r²SCAN gives SrSnGeO5 (C2/c) (at 600 K) a median mean free path of heat carriers of 6.2 nm, a median group velocity of heat-carrying phonons of 2.8 km/s and a median lifetime of heat-carrying phonons of 2.0 ps.

r²SCAN gives Mg2Ni7 (C2/m) (remark: metallic, and in good metals electrons carry most of the heat) a ratio of bulk modulus to shear modulus of 2.09, a v$_l$ of 5.89 km/s, a v$_t$ of 3.19 km/s, a mean sound velocity v$_m$ of 3.56 km/s, a T$_{Debye}$ of 461 K and a minimum phonon thermal conductivity of 1.3 W/(m·K).

r²SCAN gives Y$_2$AgIn (P4/mmm, No. 123) a volume of 25.4 Å³/atom.

r²SCAN predicts that ZrPt$_5$P (P4/mmm, No. 123) has a σ$_{abs}$/V for a small spherical nanoparticle in water at λ = 400–700 nm of 9.5 μm²/μm³ and a σ$_{abs}$/V for a small spherical nanoparticle in water at λ = 700–1350 nm of 3.3 μm²/μm³.

r2SCAN+rVV10 gives Sc$_3$In$_2$Te$_6$ (C2/m, No. 12) a V$_{zz}$(In) of -0.69 ×10²¹ V/m², an EFG asymmetry parameter η at the In site of 0.04, an In NQCC (absolute value) of 12.9 MHz and a frequency of the uppermost In NQR line of 2.16 MHz.

r2SCAN+U predicts that Ni$_3$Fe(PO$_4$)$_4$ (Pm, No. 6) has an elastic modulus c$_{11}$ of 141 GPa, an elastic modulus c$_{12}$ of 13.9 GPa, an elastic modulus c$_{13}$ of 34.9 GPa, an elastic modulus c$_{22}$ of 171 GPa, an elastic modulus c$_{23}$ of 9.4 GPa and an elastic modulus c$_{33}$ of 152 GPa.

r²SCAN predicts that TiNiSb (F-43m) has an absolute local spin moment on Ti including SOC of 0.45 μB.

r2SCAN shifted to the HSE06 gap predicts that CaLaNpO6 (P-31c) has a direct absorption onset at α = 1 μm⁻¹ of 3.28 eV, a theoretical energy difference ΔE (absorption onset minus band gap) of 0.27 eV, a direct absorption onset at α = 10 μm⁻¹ of 4.16 eV, a direct contribution to the absorption coefficient at 589 nm of 0.00 per μm and an ideal solar cell efficiency η (thickness L = 0.5 μm, direct absorption) of 2.0 %.

GW (G0W0@r2SCAN) predicts that MgCdSeS (R3m, No. 160) has a theoretical minimum direct band gap of 2.88 eV, a quasi-particle pole strength at the valence band top of 0.78, a QP renormalization factor Z$_{CBM}$ of 0.81, a theoretical band gap including spin-orbit coupling of 2.77 eV and a theoretical min. direct gap (incl. SOC) of 2.77 eV.

r2SCAN+rVV10 predicts that Rb$_2$AgYbCl$_6$ (Fm$\bar{3}$m, No. 225) has an energy separation to the next valence band of the same spin of 0.00 eV.

r2SCAN+U gives ZnNiCr$_4$O$_8$ (Cm, No. 8) a magnetization M of 0.00 μB/atom.

RPBE gives the TaSiSb (001) surface (P4/nmm, No. 129) (slab: large) a RPBE adsorption energy of H of 0.17 eV, an adsorption energy of CO calculated with the RPBE functional of -0.38 eV and a RPBE ΔΔE_ads (H − CO) of 0.55 eV.